Calculated properties

[PET-OMat-S (machine-learned potential)] BiSbP2Te6 (space group Cm, no. 8) (remark: doubtful: it includes the strain energy of another functional's geometry): excess enthalpy over a mechanical mixture of C2/m SbPTe3 and C2/m BiPTe3 = -0.122 meV atom⁻¹